Calculated properties

AMSET (on r2SCAN's bands) gives Cu2ZnSiSe2S2 in C2 (wavelength: 470, thickness: 400, diameter: 20, bias: 0.8, gap: HSE06, bands: semilocal) a mobility of electrons in the photodiode of 446.0 cm²/(V s) and a mobility of holes in the photodiode of 27.5 cm²/(V s). r2SCAN + SOC predicts that tetragonal CaCu2Si2 in I4/mmm (remark: The undoped crystal's own electrons and holes change the coefficient by 10 μV/K or more up to 10²¹ per cm³ at 300 K, up to 10²¹ at 600 K and up to 10²¹ at 900 K, and the second set's often at heavier doping and lower temperature too. Those values hang on the overlap, and on giving electrons and holes the same relaxation time. r2SCAN can close a real gap) has a undoped conductivity over relaxation time (300 K) of 710 ×10¹⁸ per Ω m s, a undoped conductivity over relaxation time (600 K) of 710 ×10¹⁸ per Ω m s and a undoped conductivity over relaxation time (900 K) of 710 ×10¹⁸ per Ω m s. r2SCAN + SOC predicts that hexagonal Ca3Rh(CN)3 in P63/m (remark: The undoped crystal's own electrons and holes change the coefficient by 10 μV/K or more up to 10¹⁸ per cm³ at 600 K and up to 10¹⁹ at 900 K, and the second set's often at heavier doping and lower temperature too. Those values, of which some even have their sign reversed, hang on the gap, and on giving electrons and holes the same relaxation time. r2SCAN usually makes a gap too narrow. HSE06 gives these bands a gap of 1.29 eV) has a undoped Seebeck coefficient (a, 600 K) of -477 μV/K, a undoped Seebeck coefficient (a, 900 K) of -360 μV/K, a undoped Seebeck coefficient (c, 600 K) of -400 μV/K and a undoped Seebeck coefficient (c, 900 K) of -324 μV/K. GW (G0W0@r2SCAN) gives pyrochlore Ca2Sb2O7 a calculated band gap of 2.22 eV. When Ca2Sb2O7 (Imma) is measured, the band gap is 4.02 eV. DD-PBE0 predicts that Sc2ZnGeO6 in R3 (+3.6% shear strain between [11-20] and [1-100]) has a calculated smallest direct gap of 5.838 eV. r2SCAN predicts that monoclinic FeRuRh3 in P21/m has a states at the Fermi level per eV per atom of its element (Fe 3d) of 0.65, a states at the Fermi level per eV per atom of its element (Ru 4d) of 0.99 and a states at the Fermi level per eV per atom of its element (Rh 4d) of 0.86. r2SCAN predicts that triclinic EuTa2S6 in P-1 has a density of 5.63 g/cm³, an energy above competing phases of 54 meV/atom and a cohesive energy of 5.33 eV/atom. r2SCAN+rVV10 predicts that trigonal Mg2Al2Se4S in P-3m1 (at 600 K) has a lattice thermal conductivity of 2.6 W/(m K), an isotopically pure lattice thermal conductivity of 2.6 W/(m K), a lattice thermal conductivity in 100 nm grains of 2.1 W/(m K), a lattice thermal diffusivity of 1.4 mm²/s, an isochoric heat capacity of 1.80 MJ/(m³ K) and a heat capacity weighted anharmonic linewidth percent of frequency of 5.3. r2SCAN predicts that MoSi2-type FeAl2 in I4/mmm has an interband ε2 (0.5 eV) of 0.00, an interband ε2 (0.75 eV) of 1.2, an interband ε2 (1 eV) of 6.1, an interband ε2 (1.25 eV) of 14, an interband ε2 (1.5 eV) of 14 and an interband ε2 (2 eV) of 23. r2SCAN predicts that Co0.75P0.25 metallic glass (remark: a learned potential made the glass) has a harmonic heat capacity (500 K) of 0.460 J/(g K) and a harmonic heat capacity (600 K) of 0.466 J/(g K). r2SCAN+rVV10 gives triclinic Te2S3 in P1 a calculated least direct gap of 0.36 eV. r2SCAN predicts that cubic Ru2MnAl in Fm-3m has a largest spin moment within a sphere of 2.97 μB. r2SCAN+rVV10 gives tetragonal Bi2OSe2 in P4/nmm a volume of 23.9 Å³/atom. r2SCAN gives Cu2ZnSiSe4 in Pmn21 (at 300 K) a cubic forces at classical thermal displacements percent of harmonic of 21, a four phonon percent of heat carrying phonons scattering of 13 and a tunnelling percent of conductivity of 3. LDA gives orthorhombic CoPt3Ni2Si3 in Imm2 (+1.5% uniaxial strain along [001], other dimensions held) a density of states within about 0.2 eV of the Fermi level of 0.702 states/eV per atom. PBE0 gives Na2AgCl3 in Immm (+2% biaxial strain in the (001) plane, other dimensions held) (remark: without LO-TO splitting) a highest zone-center phonon of 159 cm-1.